ilmenite-type sodium bismuthate, electrons as charge carriers
functional: HSE06 + spin-orbit coupling
Seebeck coefficient at 300 K (doping 1e+18 per cm³): -375 μV/K
Seebeck coefficient at 300 K (doping 1e+19 per cm³): -187 μV/K
Seebeck coefficient at 300 K (doping 1e+20 per cm³): -57 μV/K

CuAlZrS4 (Imma), electrons
functional: HSE06 + spin-orbit coupling
Seebeck coefficient at 300 K (doping 1e+18 per cm³): -354 μV/K
Seebeck coefficient at 300 K (doping 1e+19 per cm³): -171 μV/K
Seebeck coefficient at 300 K (doping 1e+20 per cm³): -57 μV/K

monoclinic PZT 50/50 (Cm), hole-type charge carriers
functional: r2SCAN + spin-orbit coupling
Seebeck coefficient at 300 K (doping 1e+18 per cm³): 450 μV/K
Seebeck coefficient at 300 K (doping 1e+19 per cm³): 256 μV/K
Seebeck coefficient at 300 K (doping 1e+20 per cm³): 97 μV/K
Seebeck coefficient at 300 K (doping 1e+21 per cm³): 61 μV/K

CdSbS2Br (C2/m), holes
functional: HSE06 + spin-orbit coupling
Seebeck coefficient at 300 K (doping 1e+18 per cm³): 616 μV/K
Seebeck coefficient at 300 K (doping 1e+19 per cm³): 419 μV/K
Seebeck coefficient at 300 K (doping 1e+20 per cm³): 231 μV/K
Seebeck coefficient at 300 K (doping 1e+21 per cm³): 72 μV/K

monoclinic Na6Ge2S7 (C2/c), electrons as charge carriers
functional: HSE06 + spin-orbit coupling
Seebeck coefficient at 300 K (doping 1e+18 per cm³): -370 μV/K
Seebeck coefficient at 300 K (doping 1e+19 per cm³): -183 μV/K

hexagonal titanium aluminum carbide 312 (P6_3/mmc), electrons as charge carriers
functional: r2SCAN + spin-orbit coupling
remark: The undoped crystal's own electrons and holes change the coefficient by 10 μV/K or more up to 10²¹ per cm³ at 300 K, up to 10²¹ at 600 K and up to 10²¹ at 900 K, and the second set's often at heavier doping and lower temperature too. Those values, of which some even have their sign reversed, hang on the overlap, and on giving electrons and holes the same relaxation time. r2SCAN can close a real gap. HSE06 gives these bands no gap
Seebeck coefficient at 300 K (doping 1e+18 per cm³): 12 μV/K
Seebeck coefficient at 300 K (doping 1e+19 per cm³): 12 μV/K
Seebeck coefficient at 300 K (doping 1e+20 per cm³): 12 μV/K

monoclinic BiCdS2Br (C2/m), hole-type charge carriers
functional: r2SCAN + spin-orbit coupling
Seebeck coefficient at 300 K (doping 1e+18 per cm³): 572 μV/K
Seebeck coefficient at 300 K (doping 1e+19 per cm³): 378 μV/K
Seebeck coefficient at 300 K (doping 1e+20 per cm³): 215 μV/K
Seebeck coefficient at 300 K (doping 1e+21 per cm³): 93 μV/K

2H beta-copper(I) thiocyanate, electrons as charge carriers
functional: r2SCAN + spin-orbit coupling
Seebeck coefficient at 300 K (doping 1e+18 per cm³): -623 μV/K
Seebeck coefficient at 300 K (doping 1e+19 per cm³): -426 μV/K
Seebeck coefficient at 300 K (doping 1e+20 per cm³): -241 μV/K
Seebeck coefficient at 300 K (doping 1e+21 per cm³): -88 μV/K

rhombohedral RbNdO2 (R-3m), electrons as charge carriers
functional: r2SCAN + spin-orbit coupling
Seebeck coefficient at 300 K (doping 1e+18 per cm³): -534 μV/K
Seebeck coefficient at 300 K (doping 1e+19 per cm³): -337 μV/K
Seebeck coefficient at 300 K (doping 1e+20 per cm³): -155 μV/K
Seebeck coefficient at 300 K (doping 1e+21 per cm³): -41 μV/K

monoclinic Ag2Ga2Te3S (C2), electrons as charge carriers
functional: HSE06 + spin-orbit coupling
Seebeck coefficient at 300 K (doping 1e+18 per cm³): -232 μV/K
Seebeck coefficient at 300 K (doping 1e+19 per cm³): -82 μV/K
Seebeck coefficient at 300 K (doping 1e+20 per cm³): -24 μV/K

eulytine-type bismuth germanate, electrons as charge carriers
functional: HSE06 + spin-orbit coupling
Seebeck coefficient at 300 K (doping 1e+18 per cm³): -679 μV/K
Seebeck coefficient at 300 K (doping 1e+19 per cm³): -480 μV/K
Seebeck coefficient at 300 K (doping 1e+20 per cm³): -281 μV/K
Seebeck coefficient at 300 K (doping 1e+21 per cm³): -80 μV/K

triclinic AgC3N2H6S (P-1), hole-type charge carriers
functional: r2SCAN + spin-orbit coupling
Seebeck coefficient at 300 K (doping 1e+18 per cm³): 701 μV/K
Seebeck coefficient at 300 K (doping 1e+19 per cm³): 503 μV/K
Seebeck coefficient at 300 K (doping 1e+20 per cm³): 307 μV/K
Seebeck coefficient at 300 K (doping 1e+21 per cm³): 124 μV/K

monoclinic CaYAgSe3 (P2_1/m), hole-type charge carriers
functional: r2SCAN + spin-orbit coupling
remark: The undoped crystal's own electrons and holes change the coefficient by 10 μV/K or more up to 10¹⁸ per cm³ at 900 K, and the second set's often at heavier doping and lower temperature too. Those values hang on the gap, and on giving electrons and holes the same relaxation time. r2SCAN usually makes a gap too narrow. HSE06 gives these bands a gap of 1.52 eV
Seebeck coefficient at 300 K (doping 1e+18 per cm³): 532 μV/K
Seebeck coefficient at 300 K (doping 1e+19 per cm³): 336 μV/K
Seebeck coefficient at 300 K (doping 1e+20 per cm³): 154 μV/K
Seebeck coefficient at 300 K (doping 1e+21 per cm³): 18 μV/K

monoclinic AuTeI (P2_1/c), electrons as charge carriers
functional: HSE06 + spin-orbit coupling
Seebeck coefficient at 300 K (doping 1e+18 per cm³): -614 μV/K
Seebeck coefficient at 300 K (doping 1e+19 per cm³): -417 μV/K
Seebeck coefficient at 300 K (doping 1e+20 per cm³): -231 μV/K
Seebeck coefficient at 300 K (doping 1e+21 per cm³): -72 μV/K

trigonal zirconium molybdate (P-3m1), hole-type charge carriers
functional: HSE06 + spin-orbit coupling
Seebeck coefficient at 300 K (doping 1e+18 per cm³): 774 μV/K
Seebeck coefficient at 300 K (doping 1e+19 per cm³): 575 μV/K
Seebeck coefficient at 300 K (doping 1e+20 per cm³): 377 μV/K
Seebeck coefficient at 300 K (doping 1e+21 per cm³): 184 μV/K

reidite (ZrSiO4) (I41/a), holes
functional: HSE06 + spin-orbit coupling
Seebeck coefficient at 300 K (doping 1e+18 per cm³): 705 μV/K
Seebeck coefficient at 300 K (doping 1e+19 per cm³): 506 μV/K
Seebeck coefficient at 300 K (doping 1e+20 per cm³): 311 μV/K
Seebeck coefficient at 300 K (doping 1e+21 per cm³): 135 μV/K

Sb2F7 (P21/m), holes
functional: HSE06 + spin-orbit coupling
Seebeck coefficient at 300 K (doping 1e+18 per cm³): 618 μV/K
Seebeck coefficient at 300 K (doping 1e+19 per cm³): 420 μV/K
Seebeck coefficient at 300 K (doping 1e+20 per cm³): 226 μV/K
Seebeck coefficient at 300 K (doping 1e+21 per cm³): 69 μV/K

Rb2PaF7 (C2/c), holes
functional: HSE06 + spin-orbit coupling
remark: The holes are so heavy that they may hop rather than move in bands, which the calculation assumes
Seebeck coefficient at 300 K (doping 1e+18 per cm³): 738 μV/K
Seebeck coefficient at 300 K (doping 1e+19 per cm³): 540 μV/K
Seebeck coefficient at 300 K (doping 1e+20 per cm³): 341 μV/K
Seebeck coefficient at 300 K (doping 1e+21 per cm³): 143 μV/K

monoclinic GaTe (C2/m), holes
functional: HSE06 + spin-orbit coupling
Seebeck coefficient at 300 K (doping 1e+18 per cm³): 468 μV/K
Seebeck coefficient at 300 K (doping 1e+19 per cm³): 277 μV/K
Seebeck coefficient at 300 K (doping 1e+20 per cm³): 114 μV/K
Seebeck coefficient at 300 K (doping 1e+21 per cm³): 22 μV/K

monoclinic Sr4LaO(BO3)3 (Cm), electrons as charge carriers
functional: r2SCAN + spin-orbit coupling
Seebeck coefficient at 300 K (doping 1e+18 per cm³): -427 μV/K
Seebeck coefficient at 300 K (doping 1e+19 per cm³): -234 μV/K
Seebeck coefficient at 300 K (doping 1e+20 per cm³): -82 μV/K
Seebeck coefficient at 300 K (doping 1e+21 per cm³): -22 μV/K

trigonal HfZr2Se6 (P-3m1), hole-type charge carriers
functional: HSE06 + spin-orbit coupling
Seebeck coefficient at 300 K (doping 1e+18 per cm³): 474 μV/K
Seebeck coefficient at 300 K (doping 1e+19 per cm³): 280 μV/K
Seebeck coefficient at 300 K (doping 1e+20 per cm³): 116 μV/K

tetragonal cuprous aluminum tetrachloride (P-42c), electrons as charge carriers
functional: HSE06 + spin-orbit coupling
Seebeck coefficient at 300 K (doping 1e+18 per cm³): -380 μV/K
Seebeck coefficient at 300 K (doping 1e+19 per cm³): -191 μV/K
Seebeck coefficient at 300 K (doping 1e+20 per cm³): -57 μV/K

tetragonal MgBeTe2 (I-42d), hole-type charge carriers
functional: HSE06 + spin-orbit coupling
Seebeck coefficient at 300 K (doping 1e+18 per cm³): 476 μV/K
Seebeck coefficient at 300 K (doping 1e+19 per cm³): 285 μV/K
Seebeck coefficient at 300 K (doping 1e+20 per cm³): 123 μV/K
Seebeck coefficient at 300 K (doping 1e+21 per cm³): 36 μV/K

ZnPdF6 (R-3), holes
functional: HSE06 + spin-orbit coupling
Seebeck coefficient at 300 K (doping 1e+18 per cm³): 751 μV/K
Seebeck coefficient at 300 K (doping 1e+19 per cm³): 553 μV/K
Seebeck coefficient at 300 K (doping 1e+20 per cm³): 355 μV/K
Seebeck coefficient at 300 K (doping 1e+21 per cm³): 167 μV/K